{"formula": "Ga2AsSb/GaInAs2 (ε = +2.5%, cation-first stacking, Ge–Ge pairs)", "xc": "GGA-PBEsol", "magnitude of the barrier-layer strain ε_b [%]": 2.28}
{"formula": "InP on Ge at +1.8% strain, cation first, with Si–Al pairs", "xc": "GGA-PBEsol", "magnitude of the barrier-layer strain ε_b [%]": 1.72}